TPSS predicts that B2 SrTe (pressure: 1 GPa) has a hole effective mass (harmonic mean over directions) of 0.268 m_e and a 50th-percentile optical transition energy of 4.319 eV.

DFT (PBEsol) predicts that CaSbO3 [R-3, rhombohedral] (same cell size and shape as CaBiO3) (remark: doubtful) has a hole effective mass (harmonic mean over directions) of 1.552 m_e.

r2SCAN meta-GGA predicts that Mg2TaN3 [C2/m, monoclinic] has a hole effective mass (harmonic mean over directions) of 0.518 m_e and an energy per atom referenced to the C2/c structure of -1.73 meV per atom.

DFT-LDA gives ZrSnSi2O8 [I-4, tetragonal] (-1.5% (001) biaxial strain) (remark: doubtful) a hole effective mass (harmonic mean over directions) of 1.600 m_e.

r2SCAN meta-GGA gives Pb2Hg2Zn3Te7 [R3m, rhombohedral] a hole effective mass (harmonic mean over directions) of 0.501 m_e.

OFR2 gives CdSiP2 chalcopyrite (+0.75% (001) biaxial strain) a hole effective mass (harmonic mean over directions) of 0.281 m_e, an energy relative to the unstrained structure of 0.659 meV per atom and a mean in-plane stress (negative in compression) of 0.733 GPa. As measured, unstrained CdSiP2 (chalcopyrite, I-42d) has a hole mass of 0.7 m_e.

vdW-DF gives Cu3NbSe3Te [R3m] a hole effective mass (harmonic mean over directions) of 0.666 m_e.

DFT (PBEsol) predicts that CaSnTeO6 [P312, trigonal] has a hole effective mass (harmonic mean over directions) of 3.447 m_e, a shear modulus (VRH average) of 51.04 GPa, an E_VRH of 131.3 GPa, a C11 of 235.9 GPa and a C12 of 112.3 GPa.